Calculated properties

* ScMn6In6 in Immm: r²SCAN net moment 0.00 μB per formula unit
* La2WO5(O2) in P1: r2SCAN+rVV10 magnetic moment 0.00 μB per formula unit
* GaPSe4 in P-42c: optB86b-vdW total spin moment 0.00 μB/formula unit
* arsenic(V) fluoride (AsF5) in I4/m: r2SCAN+rVV10 magnetic moment 0.00 μB per formula unit
* YCuSn in P63mc: r²SCAN magnetic moment 0.00 μB per formula unit
* MnPdP in P4/nmm: DFT-LDA magnetic moment per formula unit 1.83 μB
* Ba24Hf5MoO36 in P-3: r²SCAN (remark: the magnetic order is undecided) total magnetic moment 2.00 μB/formula unit
* W4Sb3As3Se8 in P3: HSE06+D3 magnetic moment 0.00 μB per formula unit
* CeFe2GeO6 in C2/m: r2SCAN+U net moment 0.00 μB/formula unit
* Li2LaAs2 in P-3m1: GGA-PBE net moment per formula unit 0.00 μB
* Sc2OS in P6_3/mmc: GGA-PBE total magnetic moment 0.00 μB/formula unit
* CuPtS2 in Pmmm: r²SCAN total spin moment 0.00 μB/formula unit
* Na5LiBi3 in Ama2: r²SCAN total spin moment 0.00 μB per formula unit
* Sc7Mg3Zr2Si8 in P2/m: r²SCAN net magnetic moment 0.68 μB per formula unit
* Bi2OF4 in Cmcm: r2SCAN+rVV10 magnetic moment per formula unit 0.00 μB
* AlSiTe in R-3m: r2SCAN+rVV10 net magnetic moment 0.00 μB/formula unit
* Eu3BiSb5 in P2_1/m: PBE+U (remark: another spin order may be lower) total magnetic moment per formula unit 21.00 μB
* KSrY(BO3)2 in R3m: HSE magnetic moment 0.00 μB per formula unit
* OsWO2Cl6 in Pc: r2SCAN+rVV10 net moment 0.00 μB/formula unit
* Na3LuY2(P2S6)3 in P-1: r2SCAN+rVV10 net magnetic moment 0.00 μB/formula unit
* Sr2FeHfO6 in I-4c2: PBE+U magnetic moment per formula unit 4.0 μB
* BaAg2Bi2 in Cmmm: r²SCAN magnetic moment 0.00 μB/formula unit
* Cs2Mo3Te3 in P-6m2: GGA-PBEsol magnetic moment 0.00 μB per formula unit
* Cu4Fe7In12TiO33 in P-6: r2SCAN+U (remark: the magnetic order is undecided) magnetic moment 6.00 μB/formula unit
* Li2MgTiO4 in Pna2_1: r²SCAN net moment 0.00 μB per formula unit
* Hg2Tl7 in P-3m1: r2SCAN+rVV10 magnetic moment 0.00 μB/formula unit
* MoNi5 in P-62m: r²SCAN (remark: the magnetic order is undecided) total spin moment 0.71 μB/formula unit
* ReIr2 in Cmcm: r²SCAN magnetic moment 0.00 μB/formula unit
* Lu2Mn12P7 in Pm: GGA-PBE (remark: another spin order may be lower) magnetic moment per formula unit 4.85 μB
* KNbWO6 in P1: r²SCAN net moment per formula unit 0.00 μB
* Sr2AlFeO6 in P4/mmm: GGA-PBEsol magnetic moment 3.30 μB/formula unit
* MoGaOI4 in C2: DFT-LDA (remark: another spin order may be lower) total spin moment per formula unit 0.90 μB